Computed values

tetragonal BaPtZn₃ intermetallic [#107], (100) surface plane, 6.6 Å thick film
functional: HSEsol+SOC
remark: doubtful: it includes the strain energy of another functional's geometry
γ_surf: 0.80 J/m^2

orthorhombic Zr₃Ta intermetallic [#63]
functional: r2SCAN
tantalum electric field gradient (Vzz): -4.62 ×10²¹ V/m²
quadrupole asymmetry parameter for tantalum: 0.48
magnitude of the Ta quadrupole coupling constant: 354 MHz
highest zero-field quadrupole resonance frequency of the Ta nuclei: 74.1 MHz

triclinic C₁₁H₁₂BrClN₂O₂ [#2]
functional: r²SCAN+rVV10
N 2p electron count per atom (filled states): 3.3
DOS-weighted average of E − E_VBM over occupied N 2p states: -6.18 eV
Br 4p electron count per atom (filled states): 5.0
DOS-weighted average of E − E_VBM over occupied Br 4p states: -1.98 eV
Cl 3p electron count per atom (filled states): 5.7
DOS-weighted average of E − E_VBM over occupied Cl 3p states: -0.80 eV

hexagonal Zr₆RuGa₂ intermetallic [#189]
functional: HSE06
lowest zone-centre optic mode frequency (negative when imaginary): 100.6 1/cm

alpha-cobalt metavanadate [#12]
functional: r²SCAN+U
percentage change in lattice constant a for a volume change of 1%: 0.21
relative change in lattice constant b (%) for a volume expansion of 1%: -0.02
percent expansion of the c axis for 1% volume expansion: 0.44

tetragonal lanthanum vanadium tungsten nitride (La₂VWN₄) [#123], periodic 1/1 multilayer
functional: PBEsol
C33: 219.6 GPa
C44: 108.7 GPa
νH: 0.225
longitudinal sound velocity vl (polycrystalline): 6.531 km/s
vt (polycrystal): 3.892 km/s
θD^el: 537.2 K

orthorhombic cesium tetrachlorochromate(II) (Cs₂CrCl₄) [#64]
functional: r²SCAN+U+rVV10
Curie temperature TC: 115 K
mean-field critical temperature: 273 K
TCW: 273 K
energy span of the magnon dispersion: 71 meV
experiment: Cs2CrCl4 (K2NiF4 type, I4/mmm): Curie temperature = 58 K (approximate)

Ca3LaPd2 [Pmc21]
functional: r2SCAN
lanthanum electric field gradient (Vzz): 4.61 ×10²¹ V/m²
quadrupole asymmetry parameter for lanthanum: 0.53
magnitude of the La quadrupole coupling constant: 23.0 MHz
highest zero-field quadrupole resonance frequency of the La nuclei: 4.78 MHz

monoclinic manganese chromium tin oxide (Mn₃Cr₃Sn₂O₁₆) [#8]
functional: r²SCAN+U
effective DOS Nv (T = 300 K): 6.5e+19 cm^-3
energy separation to the next valence band of the same spin: 0.35 eV
energy distance to the opposite-spin VBM: 1.03 eV

orthorhombic FeRh₅Al₆ intermetallic [#71]
functional: r2SCAN
ħω_p: 3.93 eV
root-mean-square Fermi velocity: 7.09 ×10⁵ m/s
product of resistivity and mean free path: 26.0 ×10⁻¹⁶ Ω m²
ħω_p,min: 3.93 eV
maximum plasma energy ħω_p: 3.94 eV
ρλ product along the best axis: 25.2 ×10⁻¹⁶ Ω m²

ZnInGaTeSe3 [P1]
functional: r²SCAN and r²SCAN+rVV10
εs: 10.4

La2Pd3Ga [Fmmm]
functional: r2SCAN
mean atoms-in-molecules (AIM) basin volume for La: 22.1 Å³
mean atoms-in-molecules (AIM) basin volume for Pd: 24.4 Å³
mean atoms-in-molecules (AIM) basin volume for Ga: 18.9 Å³

triclinic C₄H₅O₃F₃ [#2]
functional: r²SCAN+rVV10
electron effective mass for density of states calculations: 13 m_e
effective DOS Nc (T = 300 K): 1.1e+21 cm^-3
ΔE to next CB: 0.15 eV
effective mass (holes): 4.8 m_e
density-of-states mass md* for holes: 5.3 m_e
effective DOS Nv (T = 300 K): 3.1e+20 cm^-3

1T-hafnium disulfide [#164], Hf monovacancy, under the most favorable growth conditions for the defect
functional: r²SCAN+rVV10 with HSE06 band edges
midgap formation energy: 3.09 eV

tetragonal Pt₂CoIn intermetallic [#123]
functional: WC
density of states within about 0.2 eV of the Fermi energy: 1.187 states/eV per atom
Fermi-surface average of vF: 2.111 10⁵ m/s
spin polarization around the Fermi energy: -79.66 %
max. atomic spin moment ms: 1.699 μB

glassy La₁₆.₇Si₁₄.₂B₁₀.₈O₃₅.₆N₂₂.₇
functional: r²SCAN+rVV10
remark: a learned potential made the glass
ρ: 4.508 g/cm3
Young modulus: 88.291 GPa
average coordination number of the cations: 4.898
mean bond distance: 2.140 Å
ΔE_form: -2.476 eV atom⁻¹